According to DFT-r2SCAN, CaMg2PdPt (Cmcm) has a heat of formation of -0.71 eV per atom.
According to DFT-r2SCAN, Ag7Al3 (C2/m) has an Ag–Al nearest-neighbor distance of 2.76 Å.
According to r²SCAN+U, Mg3CoO4 (Cmmm) (at 600 K) has a κ_lat of 13 W/m-K, a monoisotopic lattice thermal conductivity of 13 W/m-K, a lattice thermal conductivity at a grain size of 100 nm of 8.5 W/m-K, a thermal diffusivity due to phonons of 3.2 mm²/s, a heat capacity at constant volume (Cv) of 4.10 MJ/(m³ K) and a heat-capacity-weighted anharmonic linewidth (% of frequency) of 2.6.
At the r²SCAN+rVV10 level, CsNaCeCl6 (P-31c) shows a centroid of the occupied Cl 3p PDOS (E_VBM = 0) of -0.77 eV.
At the r²SCAN+rVV10 level, Cs3GeAsSe5 (P21/c) shows an energy separation between the two highest valence bands of 0.00 eV.
According to DFT-r2SCAN, MgPd4Zn8 (I4/mmm) has a compression modulus of 110 GPa.
At the DFT-PBEsol level, Sc2GeS (R-3m) shows a heat of formation of -1.43 eV per atom.
At the DFT-r2SCAN level, BaP10 (Cmc2_1) (at T = 300 K) shows a median group velocity of heat-carrying phonons along the direction of highest thermal conductivity of 2.3 km/s and a median lifetime of the phonons responsible for heat conduction along the easiest heat-flow direction of 4.4 ps.
At the r²SCAN with HSE06's shift level, Sb34Te34Se32 glass (remark: a learned potential made the glass) shows an index of refraction at 1550 nm of 4.371.
At the DFT-r2SCAN level, Sr2InGa3 (Fmmm) shows an average net Bader charge per Sr atom of 1.39 e, an average net Bader charge per In atom of -0.71 e and an average net Bader charge per Ga atom of -0.69 e.
According to DFT-r2SCAN, Li5AuO4 (C2/m) has a heat of formation of -1.66 eV per atom.
According to DFT-r2SCAN, the (110) surface of Ba2Ti3O8 (C2/m) has a γ_surf of 0.59 J m-2.
At the r²SCAN+SOC level, hole carriers in Ag6SeSF2 (P1) (remark: The undoped crystal's own electrons and holes change the coefficient by 10 μV/K or more up to 10¹⁸ per cm³ at 600 K and up to 10¹⁹ at 900 K, and the second set's often at heavier doping and lower temperature too. Those values, of which some even have their sign reversed, hang on the gap, and on giving electrons and holes the same relaxation time. r2SCAN usually makes a gap too narrow. HSE06 gives these bands a gap of 1.28 eV) shows a thermopower at 600 K for a doping level of 1e+18 cm⁻³ of 636 μV K⁻¹, a thermopower at 600 K for a doping level of 1e+19 cm⁻³ of 452 μV K⁻¹, a thermopower at 600 K for a doping level of 1e+20 cm⁻³ of 257 μV K⁻¹ and a thermopower at 600 K for a doping level of 1e+21 cm⁻³ of 87 μV K⁻¹.
According to DFT-PBEsol, Cs2SrMg2S4 (C2/m) (-1.6% biaxial strain in the (001) plane) has a calculated direct gap Eg,dir of 2.783 eV.
According to r²SCAN+U+rVV10 shifted to the HSE06 gap, HgCrSbCl6 (P312) has a calculated E_onset − Eg of 0.08 eV, a photon energy at which the direct absorption coefficient reaches 10 μm⁻¹ of 2.24 eV, a linear absorption coefficient (direct transitions, 589 nm) of 0.00 per μm and a photovoltaic efficiency limit of a 0.5 μm film from direct optical transitions of 11.6 %.
According to EAM (force field), W3Au (Pm-3n) has an average volume per atom of 17.1 Å³ per atom.
At the DFT-r2SCAN level, Cu3Au2Al2 (C2/m) shows a shear modulus of 45.7 GPa, a tensile modulus of 124 GPa, a Poisson's ratio of 0.36, a ρ_calc of 10.8 g cm⁻³, a B of 145 GPa and a universal elastic anisotropy index of 2.3.
According to DFT-r2SCAN, Sr2Au3 (Immm) has a color coordinate L* of 77, an a* (CIELAB colour) of 0.00, a CIE b* of 8 and a CIELAB chroma C* of 8.
According to DFT-r2SCAN, Y4Ga2N (I4/mmm) has a real part of the dielectric constant at a wavelength of 633 nm of -0.78 and a dielectric loss factor ε″ at 633 nm wavelength of 13.
According to r²SCAN+rVV10, SrAu2F12 (strontium hexafluoroaurate) (P-4m2) has an E_exfol of 8.6 meV Å⁻², a layer exfoliation energy (ΔE_exf) of 21 meV atom⁻¹, a rigid-layer exfoliation energy of 10.6 meV Å⁻² and an ionization potential of the 2D sheet of 10.44 eV.
According to r²SCAN+rVV10, Cu3Al (C2) has a ρ_calc of 7.54 g cm⁻³, a crystal binding energy relative to isolated atoms of 4.21 eV per atom and an electronic density of states at the Fermi level N(EF) of 0.28 per eV per atom.
At the r²SCAN shifted to the HSE06 gap level, LiBaEuO3 (Cmcm) shows a refractive index extrapolated to infinite wavelength of 1.86, an ion-clamped dielectric constant of 3.47, an index of refraction at 589 nm of 1.90, a birefringence in the long-wavelength limit of 0.071, a birefringence Δn at 589 nm of 0.083 and an Abbe number Vd of 32.
According to DFT (LDA), Cs3AuI2 (I4/mmm) has a calculated bandgap of 2.82 eV.
At the HSEsol level, distorted-rutile niobium dioxide (I4_1/a) shows a heat of formation of -2.73 eV per atom. Experimentally, it has a formation enthalpy of -799 kJ/mol (298 K).